DFT results

Calculations on rhombohedral intermetallic Tb$_{4}$ZrAl$_{15}$ (R$\bar{3}$m, #166) with r²SCAN yield a hull distance of 33 meV atom⁻¹, a DOS(E$_{F}$) of 0.26 per eV per atom, a γ$_{bare}$ of 12.2 mJ/(mol K²) and a calculated density of 5.02 g cm⁻³.
With r²SCAN, we obtain for tetragonal intermetallic FeRuIr$_{6}$ (P4/mmm, #123) a hull distance of 0.0 meV atom⁻¹, a cohesive energy (E$_{coh}$) of 6.80 eV/atom, a DOS(E$_{F}$) of 0.69 per eV per atom, a γ$_{bare}$ of 12.96 mJ/(mol K²), a calculated density of 19.53 g cm⁻³ and a formation energy with SOC of -0.087 eV/atom.
With r²SCAN, we obtain for hexagonal HfTiSi (hafnium titanium silicide) (P$\bar{6}$2m, #189) a hull distance of 0.0 meV atom⁻¹, a cohesive energy (E$_{coh}$) of 6.04 eV/atom, a DOS(E$_{F}$) of 0.42 per eV per atom, a γ$_{bare}$ of 3.00 mJ/(mol K²), a calculated density of 8.23 g cm⁻³ and a formation energy with SOC of -0.798 eV/atom.
With r²SCAN, we obtain for tetragonal intermetallic V$_{2}$CrRu (P4/mmm, #123) a hull distance of 19 meV atom⁻¹, a cohesive energy (E$_{coh}$) of 5.04 eV/atom, a DOS(E$_{F}$) of 0.52 per eV per atom, a γ$_{bare}$ of 4.92 mJ/(mol K²) and a calculated density of 8.07 g cm⁻³.
Calculations on orthorhombic Mg$_{2}$NiRuAs$_{2}$ (magnesium nickel ruthenium arsenide) (Ibam, #72) with r²SCAN yield a hull distance of 65 meV atom⁻¹, a cohesive energy (E$_{coh}$) of 3.81 eV/atom, a DOS(E$_{F}$) of 0.52 per eV per atom, a γ$_{bare}$ of 7.38 mJ/(mol K²) and a calculated density of 6.11 g cm⁻³.
Calculations on orthorhombic WFe$_{2}$B (tungsten iron boride) (Cmcm, #63) with r²SCAN yield a hull distance of 61 meV atom⁻¹, a cohesive energy (E$_{coh}$) of 6.05 eV/atom, a DOS(E$_{F}$) of 0.42 per eV per atom, a γ$_{bare}$ of 3.96 mJ/(mol K²), a calculated density of 11.96 g cm⁻³ and a formation energy with SOC of -0.166 eV/atom.
Calculations on hexagonal intermetallic LaPt$_{4}$Zn$_{6}$ (P$\bar{6}$m2, #187) with r²SCAN yield a hull distance of 24 meV atom⁻¹, a cohesive energy (E$_{coh}$) of 3.90 eV/atom, a DOS(E$_{F}$) of 0.27 per eV per atom, a γ$_{bare}$ of 7.0 mJ/(mol K²), a calculated density of 11.7 g cm⁻³ and a formation energy with SOC of -0.651 eV/atom.
Calculations on tetragonal Y$_{2}$ScP$_{3}$ (yttrium scandium phosphide) (I4/mmm, #139) with r²SCAN yield a hull distance of 38 meV atom⁻¹, a cohesive energy (E$_{coh}$) of 5.51 eV/atom, a DOS(E$_{F}$) of 0.08 per eV per atom, a γ$_{bare}$ of 1.20 mJ/(mol K²) and a calculated density of 4.03 g cm⁻³.
With r2SCAN+rVV10, we obtain for NbMo2Te6 (C2/m) a hull distance of 91 meV atom⁻¹, a cohesive energy (E$_{coh}$) of 4.05 eV/atom, a DOS(E$_{F}$) of 0.06 per eV per atom, a γ$_{bare}$ of 1.26 mJ/(mol K²), a calculated density of 7.29 g cm⁻³ and a formation energy with SOC of -0.289 eV/atom.
Calculations on tetragonal Sr$_{4}$AsP$_{2}$ (I$\bar{4}$2d, #122) with r2SCAN+rVV10 yield a hull distance of 59 meV atom⁻¹, a cohesive energy (E$_{coh}$) of 3.82 eV/atom, a DOS(E$_{F}$) of 0.91 per eV per atom, a γ$_{bare}$ of 14.91 mJ/(mol K²) and a calculated density of 4.05 g cm⁻³.
Calculations on Pt6InAl (P4/mmm) with r²SCAN yield a hull distance of 9 meV atom⁻¹, a cohesive energy (E$_{coh}$) of 5.59 eV/atom, a DOS(E$_{F}$) of 0.76 per eV per atom, a γ$_{bare}$ of 14.32 mJ/(mol K²), a calculated density of 17.63 g cm⁻³ and a formation energy with SOC of -0.550 eV/atom.
With r²SCAN, we obtain for Nb2Pt9Ga (P4/mmm) a hull distance of 51 meV atom⁻¹, a cohesive energy (E$_{coh}$) of 6.17 eV/atom, a DOS(E$_{F}$) of 0.64 per eV per atom, a γ$_{bare}$ of 18.0 mJ/(mol K²), a calculated density of 17.99 g cm⁻³ and a formation energy with SOC of -0.574 eV/atom.
With r²SCAN, we obtain for Fe5Te4 (C2/m) a hull distance of 51 meV atom⁻¹, a cohesive energy (E$_{coh}$) of 3.67 eV/atom, a DOS(E$_{F}$) of 0.38 per eV per atom, a γ$_{bare}$ of 8.01 mJ/(mol K²), a calculated density of 7.21 g cm⁻³ and a formation energy with SOC of -0.064 eV/atom.
Calculations on rhombohedral Li$_{4}$Mn$_{3}$TaS$_{8}$ (lithium manganese tantalum sulfide) (R$\bar{3}$m, #166) with r²SCAN yield a hull distance of 35 meV atom⁻¹, a cohesive energy (E$_{coh}$) of 4.21 eV/atom, a DOS(E$_{F}$) of 0.34 per eV per atom, a γ$_{bare}$ of 13.0 mJ/(mol K²), a calculated density of 3.86 g cm⁻³ and a formation energy with SOC of -1.230 eV/atom.
Calculations on rhombohedral intermetallic FeCo$_{6}$ (R$\bar{3}$, #148) with r²SCAN yield a hull distance of 17 meV atom⁻¹, a cohesive energy (E$_{coh}$) of 4.76 eV/atom, a DOS(E$_{F}$) of 0.86 per eV per atom, a γ$_{bare}$ of 14.21 mJ/(mol K²) and a calculated density of 8.75 g cm⁻³.
With r²SCAN, we obtain for tetragonal intermetallic Sc$_{4}$Co$_{3}$Zn (P4/mmm, #123) a hull distance of 1 meV atom⁻¹, a cohesive energy (E$_{coh}$) of 4.31 eV/atom, a DOS(E$_{F}$) of 0.42 per eV per atom, a γ$_{bare}$ of 7.92 mJ/(mol K²) and a calculated density of 5.36 g cm⁻³.
With r²SCAN, we obtain for rhombohedral intermetallic CaAgAu$_{2}$Zn$_{4}$ (R$\bar{3}$m, #166) a hull distance of 115 meV atom⁻¹, a cohesive energy (E$_{coh}$) of 2.48 eV/atom, a DOS(E$_{F}$) of 0.30 per eV per atom, a γ$_{bare}$ of 5.76 mJ/(mol K²), a calculated density of 9.12 g cm⁻³ and a formation energy with SOC of -0.278 eV/atom.
With r²SCAN, we obtain for Fe2NiB2 (P4/mbm) a hull distance of 40 meV atom⁻¹, a cohesive energy (E$_{coh}$) of 5.50 eV/atom, a DOS(E$_{F}$) of 0.45 per eV per atom, a γ$_{bare}$ of 5.25 mJ/(mol K²) and a calculated density of 7.41 g cm⁻³.
Calculations on orthorhombic intermetallic Ca$_{3}$RhZn$_{2}$ (Pnma, #62) with r²SCAN yield a hull distance of 0.0 meV atom⁻¹, a cohesive energy (E$_{coh}$) of 2.82 eV/atom, a DOS(E$_{F}$) of 0.52 per eV per atom, a γ$_{bare}$ of 7.26 mJ/(mol K²) and a calculated density of 3.85 g cm⁻³.
Calculations on tetragonal intermetallic La$_{2}$PtZn$_{4}$Ga$_{3}$ (P$\bar{4}$m2, #115) with r²SCAN yield a hull distance of 58 meV atom⁻¹, a cohesive energy (E$_{coh}$) of 3.42 eV/atom, a DOS(E$_{F}$) of 0.53 per eV per atom, a γ$_{bare}$ of 12.4 mJ/(mol K²), a calculated density of 8.06 g cm⁻³ and a formation energy with SOC of -0.616 eV/atom.
With r²SCAN, we obtain for tetragonal intermetallic Fe$_{5}$Ni$_{2}$ (I4/mmm, #139) a hull distance of 46 meV atom⁻¹, a cohesive energy (E$_{coh}$) of 4.69 eV/atom, a DOS(E$_{F}$) of 0.83 per eV per atom, a γ$_{bare}$ of 13.72 mJ/(mol K²) and a calculated density of 8.21 g cm⁻³.
Calculations on NiHf4S8 (C2/m) with r²SCAN yield a hull distance of 62 meV atom⁻¹, a cohesive energy (E$_{coh}$) of 5.74 eV/atom, a DOS(E$_{F}$) of 0.25 per eV per atom, a γ$_{bare}$ of 7.8 mJ/(mol K²), a calculated density of 6.59 g cm⁻³ and a formation energy with SOC of -1.601 eV/atom.
With r²SCAN, we obtain for hexagonal intermetallic Hf$_{3}$Zr$_{3}$FeAl$_{2}$ (P$\bar{6}$2m, #189) a hull distance of 36 meV atom⁻¹, a cohesive energy (E$_{coh}$) of 5.61 eV/atom, a DOS(E$_{F}$) of 0.98 per eV per atom, a γ$_{bare}$ of 20.88 mJ/(mol K²), a calculated density of 8.50 g cm⁻³ and a formation energy with SOC of -0.281 eV/atom.
Calculations on orthorhombic intermetallic Sr$_{2}$Pd$_{2}$Ag (Immm, #71) with r²SCAN yield a hull distance of 0.0 meV atom⁻¹, a cohesive energy (E$_{coh}$) of 3.48 eV/atom, a DOS(E$_{F}$) of 0.30 per eV per atom, a γ$_{bare}$ of 3.55 mJ/(mol K²) and a calculated density of 6.75 g cm⁻³.
With r²SCAN, we obtain for orthorhombic HoMoC$_{2}$ (holmium molybdenum carbide) (Pnma, #62) a hull distance of 21 meV atom⁻¹, a DOS(E$_{F}$) of 0.34 per eV per atom, a γ$_{bare}$ of 3.20 mJ/(mol K²) and a calculated density of 9.23 g cm⁻³.
With r²SCAN, we obtain for monoclinic intermetallic Sc$_{2}$NiGa$_{3}$ (Cm, #8) a hull distance of 42 meV atom⁻¹, a cohesive energy (E$_{coh}$) of 4.21 eV/atom, a DOS(E$_{F}$) of 0.47 per eV per atom, a γ$_{bare}$ of 6.72 mJ/(mol K²) and a calculated density of 5.94 g cm⁻³.
In the lab, Co2Ta (α, MgZn2 type, P63/mmc) shows a density of 12.73 g/cm³ (X-ray density, X-ray diffraction). Calculations on C14 Co$_{2}$Ta (P6$_{3}$/mmc, #194) with r²SCAN yield a hull distance of 38 meV atom⁻¹, a cohesive energy (E$_{coh}$) of 5.90 eV/atom, a DOS(E$_{F}$) of 1.11 per eV per atom, a γ$_{bare}$ of 7.83 mJ/(mol K²), a calculated density of 12.89 g cm⁻³ and a formation energy with SOC of -0.104 eV/atom.
With r²SCAN, we obtain for orthorhombic intermetallic CaYPtCu (Amm2, #38) a hull distance of 44 meV atom⁻¹, a cohesive energy (E$_{coh}$) of 4.65 eV/atom, a DOS(E$_{F}$) of 0.69 per eV per atom, a γ$_{bare}$ of 6.48 mJ/(mol K²), a calculated density of 7.17 g cm⁻³ and a formation energy with SOC of -0.689 eV/atom.
Calculations on Rh4CuAl3 (Pmmm) with r²SCAN yield a hull distance of 15 meV atom⁻¹, a cohesive energy (E$_{coh}$) of 5.46 eV/atom, a DOS(E$_{F}$) of 0.43 per eV per atom, a γ$_{bare}$ of 8.00 mJ/(mol K²) and a calculated density of 8.85 g cm⁻³.
With r²SCAN, we obtain for monoclinic intermetallic Zn$_{5}$Ga$_{12}$Al$_{2}$ (C2/m, #12) a hull distance of 108 meV atom⁻¹, a cohesive energy (E$_{coh}$) of 2.45 eV/atom, a DOS(E$_{F}$) of 0.30 per eV per atom, a γ$_{bare}$ of 13.3 mJ/(mol K²) and a calculated density of 5.80 g cm⁻³.
Calculations on monoclinic intermetallic Zr$_{6}$IrZn$_{3}$ (P2$_{1}$/m, #11) with r²SCAN yield a hull distance of 89 meV atom⁻¹, a cohesive energy (E$_{coh}$) of 4.90 eV/atom, a DOS(E$_{F}$) of 0.73 per eV per atom, a γ$_{bare}$ of 17.2 mJ/(mol K²), a calculated density of 8.11 g cm⁻³ and a formation energy with SOC of -0.333 eV/atom.
With r²SCAN, we obtain for orthorhombic SrZr$_{2}$F$_{11}$ (strontium zirconium fluoride) (Ibam, #72) a hull distance of 96 meV atom⁻¹, a cohesive energy (E$_{coh}$) of 5.36 eV/atom, a DOS(E$_{F}$) of 0.73 per eV per atom, a γ$_{bare}$ of 24.1 mJ/(mol K²) and a calculated density of 3.48 g cm⁻³.